formula	symmetry	case	theory	remark	result
Rh3 Sn1 Zn2	P-3m1, No. 164	-	r²SCAN	-	Rh 4d contribution to N(E_F) in states per eV per Rh atom 0.35; Zn 3d contribution to N(E_F) in states per eV per Zn atom 0.008; Sn 5s contribution to N(E_F) in states per eV per Sn atom 0.026; Sn 5p contribution to N(E_F) in states per eV per Sn atom 0.10
Al2 Ca1 P4 Sr2	C2/m, No. 12	-	r²SCAN	-	E_hull 49 meV atom⁻¹; E_coh per atom 4.08 eV per atom; crystal density 3.10 g/cm^3
β-Ga2O3/β-AlIn0.5Ga0.5O3 on β-Ga2O3(001)	-	-	a dielectric-dependent hybrid with spin–orbit coupling	-	conduction band offset E_c(second layer) − E_c(first layer) 0.167 eV; calculated energy gap of the first layer 5.04 eV; calculated energy gap of the second layer 5.14 eV
As2 Cu1 O8 Pb2	C2/m, No. 12	-	r²SCAN+U	-	principal EFG component V_zz at the As site -4.58 ×10²¹ V/m²; η_Q(As) 0.73; absolute value of the nuclear quadrupole coupling constant of arsenic 34.5 MHz; max. NQR freq. (As) 18.7 MHz
Cl3 In1 Na1 Tl1	P2_1/m, No. 11	-	r²SCAN+rVV10	-	E_hull 68 meV atom⁻¹; E_coh per atom 3.08 eV per atom; crystal density 4.57 g/cm^3; DFT+SOC formation energy -1.376 eV per atom
Pd4 Sb4 Ti1 Zr2	I-42m, No. 121	hole carriers	r²SCAN with spin–orbit coupling	The undoped crystal's own electrons and holes change the coefficient by 10 μV/K or more up to 10¹⁸ per cm³ at 600 K and up to 10¹⁹ at 900 K, and the second set's often at heavier doping and lower temperature too. Those values hang on the gap, and on giving electrons and holes the same relaxation time. HSE06 gives these bands a gap of 0.79 eV	thermoelectric power at 900 K and a carrier density of 1e+18 cm⁻³ 88 μV K⁻¹; thermoelectric power at 900 K and a carrier density of 1e+19 cm⁻³ 335 μV K⁻¹; thermoelectric power at 900 K and a carrier density of 1e+20 cm⁻³ 309 μV K⁻¹; thermoelectric power at 900 K and a carrier density of 1e+21 cm⁻³ 147 μV K⁻¹
Bi2 Cl9 Na3	P321, No. 150	-	r²SCAN shifted to the HSE06 gap with spin–orbit coupling	-	ordinary index n_o at 589 nm (E ⊥ c) 1.96; RI at 589 nm (along c) 2.01
BaCuGaF6	C2	electrons	r²SCAN with spin–orbit coupling	-	thermoelectric power at 300 K and a carrier density of 1e+18 cm⁻³ -441 μV K⁻¹; thermoelectric power at 300 K and a carrier density of 1e+19 cm⁻³ -247 μV K⁻¹; thermoelectric power at 300 K and a carrier density of 1e+20 cm⁻³ -88 μV K⁻¹